Simulation summary

Task: estimate the r²SCAN result for Ba4In2Se5 (space group R-3m).
Answer: total spin moment 0.00 μB per formula unit

Q: What does HSEsol give for NiSnBr6 (space group R3) (remark: another spin order may be lower)?
A: The total magnetic moment is 2.0 μB per formula unit.